Simulation summary

formula, space group, method, result
CoCu2In3, C2/m, HSE06, conventional cell volume (12 atoms) 192.2 Å³
magnesium metasilicate, R3c, SevenNet-0 (machine-learned potential), conventional cell volume (hexagonal axes) 258.6 Å³; number of formula units Z 6
Cs2PdF6, Fm-3m, PET-MAD-S 1.6 (machine-learned potential), conventional cell volume (36 atoms) 729.4 Å³
cubic barium metastannate, Pm-3m, AM05, conventional cell volume 71.92 Å³; number of atoms in the cell 5
K2Ce(PO4)2, I4_1/amd, r²SCAN, conventional cell volume (Z = 4) 834.1 Å³
TaNbV2Al2, Imm2, GGA-PBEsol, conventional cell volume 182.2 Å³; number of formula units Z 2; volume per atom 15.18 Å³
TiMoN, P4/nmm, PET-MAD-S 1.6 (machine-learned potential), conventional cell volume (6 atoms) 70.44 Å³
Pu3Pd4, R-3, r²SCAN, "conventional cell volume (hexagonal axes, Z = 6) 904.3 Å³"
TaPd3, P63/mmc, GGA-PBEsol, conventional cell volume (8 atoms) 119.7 Å³
Ba8SiGeBr8, P-1, r²SCAN, conventional cell volume 790.6 Å³; number of formula units Z 1
Y2Bi2PCl, P3m1, r2SCAN+rVV10, conventional cell volume 348.1 Å³; number of formula units Z 2
In3AlP2As2, R3m, GGA-PBEsol, conventional cell volume (hexagonal axes) 609.4 Å³; number of atoms in the cell 24
Ga5N2As3, R3m, GGA-PBEsol, "conventional cell volume (hexagonal axes, 30 atoms) 536.7 Å³; volume per atom 17.89 Å³"
NbS2ICl, P-1, r2SCAN+rVV10, conventional cell volume (Z = 2) 252.1 Å³
InGa4AlP6, Pmm2, GFN1-xTB (tight binding), conventional cell volume 272.3 Å³; number of atoms in the cell 12
hexagonal BaTiO3, P63/mmc, SevenNet-0+D3(BJ) (machine-learned potential), conventional cell volume (30 atoms) 400.0 Å³; volume per atom 13.33 Å³